CuScTe2 [P-421m, tetragonal] was studied in PBEsol, where its lowest optical phonon at the zone centre (negative if imaginary) equals 56.62 cm⁻¹.

CdAs2 [I4122, tetragonal] (uniaxial strain ∥ [110]: -0.75%) was studied in HSE06, where its lowest optical phonon at the zone centre (negative if imaginary) equals 52.96 cm⁻¹.

Au3HgY2Mg2 [I4mm, tetragonal] was studied in PBEsol, where its lowest optical phonon at the zone centre (negative if imaginary) equals 44.99 cm⁻¹.

InLaSe2 [Pmn21, orthorhombic] was studied in r2SCAN, where its lowest optical phonon at the zone centre (negative if imaginary) equals 39.25 cm⁻¹.

Within PBEsol, NiMo2Nb [R-3m, rhombohedral] is found to have a lowest optical phonon at the zone centre (negative if imaginary) of -35.70 cm⁻¹.

Ti2VAu [P42/mmc] was studied in PBEsol, where its lowest optical phonon at the zone centre (negative if imaginary) equals 100.1 cm⁻¹.

Within PBEsol, Ag2Ni3Mg [P-3m1, trigonal] is found to have a lowest optical phonon at the zone centre (negative if imaginary) of 97.15 cm⁻¹.

AlGa2ZnCa [I-4m2, tetragonal] (biaxially strained by +1.5% in the (001) plane) was studied in r2SCAN, where its lowest optical phonon at the zone centre (negative if imaginary) equals 81.70 cm⁻¹.

InGa2Al3P6 [P3m1] was studied in PBEsol, where its lowest optical phonon at the zone centre (negative if imaginary) equals 43.56 cm⁻¹.

Within r2SCAN, AlAgSe2 [P-4m2, tetragonal] (biaxially strained by -1.5% in the (001) plane) is found to have a lowest optical phonon at the zone centre (negative if imaginary) of 46.75 cm⁻¹, a mean lattice thermal conductivity at 300 K of 1.521 W/(m K), a lattice thermal conductivity across the c axis at 300 K of 1.832 W/(m K), a lattice thermal conductivity along the c axis at 300 K of 0.898 W/(m K) and a mean lattice thermal conductivity at 300 K with a single isotope of each element of 1.528 W/(m K).

Within PBEsol, ordered Ga0.4Al0.6As [Cm, monoclinic] is found to have a lowest optical phonon at the zone centre (negative if imaginary) of 69.20 cm⁻¹.

Within r2SCAN, PdPt6Ti [P4/mmm, tetragonal] (at 5 GPa) is found to have a lowest optical phonon at the zone centre (negative if imaginary) of 89.08 cm⁻¹.

GaNiTa [F-43m, cubic] (biaxially strained by +1% in the (001) plane) was studied in r2SCAN, where its lowest optical phonon at the zone centre (negative if imaginary) equals 194.5 cm⁻¹.

PbGe7 [P-4m2] was studied in r2SCAN, where its lowest optical phonon at the zone centre (negative if imaginary) equals 39.29 cm⁻¹.

Within HSE06, AlPd2Fe2 [R-3m, rhombohedral] is found to have a lowest optical phonon at the zone centre (negative if imaginary) of 87.84 cm⁻¹.

Within HSE06, Zn2HgAsI3 [Pm] (+0.8% biaxial strain in the (010) plane) is found to have a lowest optical phonon at the zone centre (negative if imaginary) of 24.50 cm⁻¹.

Within MACE-MPA-0 (machine-learned potential), GaMg2AuO4 [I-42m, tetragonal] is found to have a lowest optical phonon at the zone centre (negative if imaginary) of -56.42 cm⁻¹.

Within HSE06, SnAuAs [P3m1, trigonal] is found to have a lowest optical phonon at the zone centre (negative if imaginary) of 88.55 cm⁻¹.

SrLi2I4 [C2/m, monoclinic] (lattice parameters set to Li2CaI4 values) was studied in r2SCAN, where its lowest optical phonon at the zone centre (negative if imaginary) equals 27.65 cm⁻¹.

chalcopyrite GaCuS2 [I-42d, tetragonal] was studied in r2SCAN, where its lowest optical phonon at the zone centre (negative if imaginary) equals 83.69 cm⁻¹.

AgLaBaS3 [Cmcm, orthorhombic] (uniaxial strain ∥ [001]: -1.5%) was studied in r2SCAN, where its lowest optical phonon at the zone centre (negative if imaginary) equals 48.86 cm⁻¹.

GaRuSr2 [R3m, rhombohedral] (biaxially strained by +1.5% in the (0001) plane) was studied in HSE06, where its lowest optical phonon at the zone centre (negative if imaginary) equals 70.94 cm⁻¹.

SnCu2Br6 [R-3, rhombohedral] (at 8 GPa) was studied in r2SCAN+D3(BJ), where its lowest optical phonon at the zone centre (negative if imaginary) equals 34.97 cm⁻¹.

TaLaMg2O6 [R-3, rhombohedral] was studied in GAM, where its lowest optical phonon at the zone centre (negative if imaginary) equals -41.77 cm⁻¹, its mean electronic relative permittivity equals 4.288, its long-wavelength refractive index (mean over directions) equals 2.071 and its birefringence (extraordinary less ordinary index) equals 0.054.

Within r2SCAN, ZrSc2N3 [Immm, orthorhombic] (uniaxial strain ∥ [010]: -0.5%) is found to have a lowest optical phonon at the zone centre (negative if imaginary) of 211.6 cm⁻¹.

orthorhombic NiSi [Pnma, orthorhombic] (uniaxial strain ∥ [100]: +1%) was studied in r2SCAN, where its lowest optical phonon at the zone centre (negative if imaginary) equals 162.1 cm⁻¹.

Within r2SCAN, NaMgAsO4 [I-4] (at 20 GPa) is found to have a lowest optical phonon at the zone centre (negative if imaginary) of 206.6 cm⁻¹, a mean electronic relative permittivity of 2.707, a long-wavelength refractive index (mean over directions) of 1.645 and a birefringence (extraordinary less ordinary index) of -0.063.

ZrSnO4 [I41/amd] was studied in BEEF-vdW, where its lowest optical phonon at the zone centre (negative if imaginary) equals 68.22 cm⁻¹.

GaV6Ti [Amm2, orthorhombic] was studied in PBEsol, where its lowest optical phonon at the zone centre (negative if imaginary) equals 58.88 cm⁻¹, its electron-phonon coupling constant λ equals 1.008 and its electrons' mean free path at 300 K equals 1.556 nm.

Ga3TeSe2 [Cm, monoclinic] was studied in rVV10, where its lowest optical phonon at the zone centre (negative if imaginary) equals 45.77 cm⁻¹.

Zn2Ru [P4/mmm, tetragonal] was studied in vdW-DF3-opt1, where its lowest optical phonon at the zone centre (negative if imaginary) equals 71.34 cm⁻¹.

Within r2SCAN, InBa2O3F [P4/nmm, tetragonal] (biaxially strained by -1% in the (001) plane) is found to have a lowest optical phonon at the zone centre (negative if imaginary) of 41.56 cm⁻¹, a mean electronic relative permittivity of 3.596, a long-wavelength refractive index (mean over directions) of 1.896 and a birefringence (extraordinary less ordinary index) of -0.044.